AlBiCd2O6 (R3, No. 146); MACE-MPA-0 (machine-learned potential); conventional cell volume (hexagonal axes, 30 atoms): 368.8 Å³
Ca2MnO3 (Immm, No. 71); SevenNet-0 (machine-learned potential); unit-cell volume: 158.3 Å³; number of formula units Z: 2
B2CaRu3 (P6/mmm, No. 191); r²SCAN; cell volume: 79.08 Å³; number of atoms in the cell: 6; volume per atom: 13.18 Å³
Co4TaW4 (I4/mmm, No. 139); GGA-PBEsol; volume of the unit cell: 240.9 Å³; number of formula units Z: 2; volume per atom: 13.38 Å³